First-principles data

Ba4N2HCl (R-3m, no. 166)
functional: PBEsol
lowest optical phonon at the zone centre (negative if imaginary): 22.28 cm⁻¹

ZnGa2Se4 (zinc selenogallate) (P-42m, no. 111)
functional: PBEsol
lowest optical phonon at the zone centre (negative if imaginary): 72.70 cm⁻¹
mean lattice thermal conductivity at 300 K: 8.836 W/(m K)
lattice thermal conductivity across the c axis at 300 K: 9.696 W/(m K)
lattice thermal conductivity along the c axis at 300 K: 7.116 W/(m K)
mean lattice thermal conductivity at 300 K with a single isotope of each element: 9.196 W/(m K)

CaPdRuGe2 (I-4m2, no. 119)
functional: PBEsol
lowest optical phonon at the zone centre (negative if imaginary): 138.9 cm⁻¹

Sn2PbSi5 (Cm)
functional: PET-MAD-S 1.6 (machine-learned potential)
lowest optical phonon at the zone centre (negative if imaginary): 52.58 cm⁻¹

ZrSi2 (Cmcm), at 9 GPa
functional: HSE06
lowest optical phonon at the zone centre (negative if imaginary): 176.5 cm⁻¹

SnMn2S6 (P-3m1, no. 164), using the TiMn2S6 cell parameters
functional: r2SCAN+rVV10
lowest optical phonon at the zone centre (negative if imaginary): 27.61 cm⁻¹

Ca6S5 (C2/m, no. 12)
functional: PBEsol
lowest optical phonon at the zone centre (negative if imaginary): 126.6 cm⁻¹

Sr2FeO2Cl2 (I4/mmm)
functional: SevenNet-l3i5 (machine-learned potential)
lowest optical phonon at the zone centre (negative if imaginary): 68.68 cm⁻¹

Sr2GeTe2F2 (P-4m2, no. 115)
functional: r²SCAN
lowest optical phonon at the zone centre (negative if imaginary): 34.45 cm⁻¹

CdInPSe (R3m, no. 160)
functional: GAM
lowest optical phonon at the zone centre (negative if imaginary): 46.83 cm⁻¹

FePdCu2 (P4mm, no. 99), uniaxial [100] strain of +1%
functional: r²SCAN
lowest optical phonon at the zone centre (negative if imaginary): 116.3 cm⁻¹

Bi2S3 (P21/m), on the lattice of Bi2Se3
functional: HSE06
lowest optical phonon at the zone centre (negative if imaginary): 23.27 cm⁻¹